Crystal & Symmetry & Method & Remark & Total spin moment per formula unit [μB] \\
\hline
CoPd3 & Cmmm & GGA-PBEsol & another spin order may be lower & 3.04 \\
CaFe2HgAs2 & P4mm, #99 & r²SCAN & - & 0.00 \\
MnGaAlTe3Se & P1, #1 & r2SCAN+rVV10 & - & 0.00 \\
Sr7Mg5Cd12As16 & P-3m1, #164 & r2SCAN+rVV10 & - & 0.00 \\
Heusler Ru2VGa & - & r²SCAN & - & 0.00 \\
Ag8Al7RhTe16 & I-4, #82 & HSEsol & - & 2.00 \\
MgGa3As3Te & R3m, #160 & r2SCAN+rVV10 & - & 0.00 \\
YbTc2O8 & P-3m1, #164 & r2SCAN+rVV10 & - & 0.01 \\
GaAsBr & R-3m & r2SCAN+rVV10 & - & 0.00 \\
Nb4O5 & P42/nmc, #137 & r2SCAN+rVV10 & - & 0.00 \\
Cu3(TeO3)2Br2 & C2/m, #12 & r2SCAN+U+rVV10 & - & 0.00 \\
K2VAsO5 & Pm & r²SCAN & - & 0.00 \\
titanium disilicide & Fm-3m, #225 & GGA-PBE & - & 0.33 \\
BiSb4Te2 & R-3m, #166 & vdW-DF-cx & - & 0.00 \\
TiNbS2 & P-6m2, #187 & r²SCAN & - & 0.00 \\
monoclinic bismuth manganite & C2/c, #15 & r²SCAN & - & 4.0 \\
GdNi & Cmcm & r2SCANh & - & 7.5 \\
CuTiCl6 & P-1, #2 & r2SCAN+U+rVV10 & - & 0.00 \\
Ti3Ni7B2 & R-3m, #166 & r²SCAN & - & 3.67 \\
KBa3Si5B7O24 & P3, #143 & r²SCAN & - & 0.00 \\
Bi2Ta8O7 & I4/mmm, #139 & r²SCAN & - & 0.00 \\
Ca3TlAs & Cmcm & r²SCAN & the magnetic order is undecided & 0.83 \\
MnPd72Si23 & P1 & GGA-PBEsol & the magnetic order is undecided & 4.69 \\
Li2MnP2 & I-42d & r²SCAN & - & 3.0 \\
Na3V4O8 & Pmmn, #59 & r²SCAN & another spin order may be lower & 7.01 \\
ZnCoTe3O8 & C2 & r2SCAN+U & - & 0.00 \\
LiTmTe2 & P-3m1, #164 & r2SCAN+rVV10 & 4f moments left out & 0.00 \\
TiNbO4 & I41md, #109 & r2SCAN+U & - & 0.00 \\
CsScTiO4 & P21/m, #11 & r2SCAN+rVV10 & - & 0.00 \\
FeSeS & P21/c, #14 & r²SCAN & - & 0.00 \\
MnFe15 & Pm-3m, #221 & AM05 & - & 33.30 \\
Ca4Tl3F2 & I4/mmm, #139 & r2SCAN+rVV10 & - & 0.00 \\